Computed values

Ga₂Ru₃Hf (space group P3̄m1, #164) by DFT-r2SCAN -> bare Drude plasma energy 4.34 eV, smallest eigenvalue of the unscreened plasma frequency tensor 3.81 eV, ħω of the lowest plasmon 21.22 eV, solar absorptance of an opaque sample 50 %, VLT (10 nm film) 27 %, bandwidth of hyperbolic dispersion 0.00 eV
CsB₂F₈ (space group C2/m, #12) by DFT-HSE06 -> calculated band gap 2.66 eV
Mn3AsO8 (space group P63mc) by r²SCAN+U -> Bader volume averaged over Mn sites 7.1 Å3, Bader volume averaged over As sites 6.1 Å3, Bader volume averaged over O sites 12.1 Å3
Nb₅Ti₅Sb₆ (space group Amm2, #38) by DFT-r2SCAN -> minimum Ti–Ti interatomic distance 2.62 Å, Ti–Sb nearest-neighbor distance 2.67 Å, Nb–Sb nearest-neighbor distance 2.73 Å, minimum Nb–Nb interatomic distance 2.78 Å
CeNi2F8 (space group C2/m) by r²SCAN+U -> energy above the convex hull 221 meV/atom, density 5.88 g/cm³
Mn₃Se₄O₁₂ (space group P1̄, #2) by r²SCAN+U+rVV10 shifted to the HSE06 gap -> refractive index at 589 nm in a direction 38° from the a axis 2.04, 589 nm refractive index along an indicatrix axis inclined at 34° to b 2.14, n(589 nm) at 32° from c 2.31
yttrium scandate (space group Pnma, #62) by DFT-HSE06 -> calculated band gap 6.37 eV [lab value: YScO3 (phase not stated): band gap = 5.8 eV (film, co-sputtered on Ge)]
FeNaCs₂F₆ (space group Fm3̄m, #225) by r²SCAN+U -> first moment of the normalized cesium partial phonon density of states 78 cm⁻¹, first moment of the normalized sodium partial phonon density of states 160 cm⁻¹, first moment of the normalized iron partial phonon density of states 273 cm⁻¹, first moment of the normalized fluorine partial phonon density of states 252 cm⁻¹
HgNi₂Tb₆ (space group Immm, #71) by DFT-r2SCAN -> intermediate-to-maximum principal plasma frequency ratio 0.99, flat-surface solar absorptance 41 %, light transmittance τv of a layer of thickness 10 nm under daylight illumination 29 %, −ε′/ε″ (250 nm) 0.408, reflectance (250 nm) 45 %, polarization contrast in reflectance at 250 nm 4 points
Sr2AgHg (space group Amm2) by PET-OMAD-S (machine-learned potential) -> frequency of the lowest Γ-point optical mode (negative values denote imaginary frequencies) 64.02 cm⁻¹
β-Al₀.₇₅In₀.₅Ga₀.₇₅O₃/β-Al₀.₇₅Ga₁.₂₅O₃, coherently strained to (2̄01)-oriented β-AlIn₀.₂₅Ga₀.₇₅O₃ by a dielectric-dependent hybrid with spin–orbit coupling (remark: this method failed a lab check: barrier for holes) -> VBM of β-Al₀.₇₅In₀.₅Ga₀.₇₅O₃ relative to β-Al₀.₇₅Ga₁.₂₅O₃ 0.432 eV
LiCoPO4 (space group Pnma) by r²SCAN+U -> energy above the convex hull 0.0 meV/atom, density 3.77 g/cm³
chromium(III) sulfide (space group P3̄, #147) by DFT-r2SCAN -> Bader volume averaged over Cr sites 9.5 Å3, Bader volume averaged over S sites 22.5 Å3
cubic HoTl(110)/orthorhombic ZrO₂(110) by r²SCAN+rVV10 -> shortest interatomic distance across the interface 2.15 Å, interface dipole 1.50 eV
SnRb₄SiTe₆ (space group P1, #1) by r²SCAN+rVV10 -> Te 5s orbital occupancy per atom 1.8, mean energy of the filled tellurium 5s states measured from the valence band edge -10.00 eV, Te 5p orbital occupancy per atom 4.7, mean energy of the filled tellurium 5p states measured from the valence band edge -1.29 eV
InGeS₃ (space group P3̄1m, #162) by r²SCAN+rVV10 -> lattice thermal conductivity along the most conductive direction at 300 K (BTE, r2SCAN) 7.20 W/(m K)
OsCoKP₂ (space group I4̄m2, #119) by DFT-r2SCAN -> volume per atom 19.2 Å^3/atom
Fe₃Te₄ (space group R3̄, #148) by DFT-HSE06 -> calculated band gap 0.00 eV
AlZn₂CuS₄ (space group I4̄2m, #121) by PET-MAD-S 1.6 (machine-learned potential) -> C44 46.15 GPa, Poisson's ratio (Voigt–Reuss–Hill average) 0.313, isotropic aggregate VP 5.610 km s⁻¹, polycrystalline transverse sound velocity 2.928 km s⁻¹, Debye temperature derived from elastic moduli 365.6 K
Au₃CuBa₂Ge₄ (space group P4̄m2, #115) by DFT-r2SCAN -> worst-axis resistivity scaling figure of merit ρ0 × λ 36.9 ×10⁻¹⁶ Ω m²
Ga₃Co₄Mg (space group P4/mmm, #123) by rVV10 -> volume per atom 12.4 Å^3/atom
Al₄CaBaSe₄Te₄ (space group C222, #21) by DFT (LDA) (remark: doubtful: it includes the strain energy of another functional's geometry) -> formation energy from the elements -1.00 eV atom⁻¹
BaPd3As (space group P4/nmm) by DFT-r2SCAN -> L* 75, CIELAB a* (+ red, − green) -1, b* 11, chroma in the CIE L*a*b* colour space 11
MgZr5Ru6 (space group Immm) by DFT-r2SCAN -> electric field gradient (EFG) Vzz at magnesium nuclei 0.03 ×10²¹ V/m²
HfNi2Pt (space group Cmcm) by DFT-r2SCAN -> imaginary part of the dielectric constant due to interband transitions at 0.5 eV 24, imaginary part of the dielectric constant due to interband transitions at 0.75 eV 25, imaginary part of the dielectric constant due to interband transitions at 1 eV 27, imaginary part of the dielectric constant due to interband transitions at 1.25 eV 42, imaginary part of the dielectric constant due to interband transitions at 1.5 eV 40, imaginary part of the dielectric constant due to interband transitions at 2 eV 31
TaEuK₅P₄ (space group Cc, #9) by r²SCAN+rVV10 -> absolute value of the nuclear quadrupole coupling constant of tantalum 345 MHz, position of the highest-frequency peak in the tantalum NQR spectrum 68.2 MHz
Ca3GaSn12 (space group P4/mmm) by DFT-r2SCAN -> plasma frequency ωp 4.80 eV, RMS Fermi velocity 7.68 ×10⁵ m/s, interconnect figure of merit ρλ 18.3 ×10⁻¹⁶ Ω m², min. plasma freq. 4.52 eV, ħω_p (max) 4.93 eV, resistivity–mean free path product along the best axis 16.7 ×10⁻¹⁶ Ω m²
AlGaBaSe₄ (space group P4/nbm, #125), 300 K by r²SCAN+rVV10 -> Λ_median of heat-carrying phonons 21 nm, median group velocity of heat-carrying phonons 1.8 km s⁻¹, median phonon lifetime (heat-carrying modes) 12 ps
AlCoFeGe (space group F4̄3m, #216) by DFT-r2SCAN -> second-order elastic constant C11 288 GPa, second-order elastic constant C12 113 GPa, second-order elastic constant C44 124 GPa
Sn₇Ni₂Nd₃ (space group Cmmm, #65) by DFT-r2SCAN (remark: 4f levels left out) -> calculated band gap 0.00 eV
Cu₄Sc₂YGe₄ (space group Immm, #71) by DFT-r2SCAN -> bare Drude plasma energy 3.11 eV, smallest eigenvalue of the unscreened plasma frequency tensor 2.46 eV, ħω of the lowest plasmon 15.98 eV, solar absorptance of an opaque sample 50 %, VLT (10 nm film) 21 %, bandwidth of hyperbolic dispersion 0.00 eV
Co4CuAg (space group P4/nmm), 2 + 2 superlattice by DFT-PBEsol -> volume per atom 11.7 Å^3/atom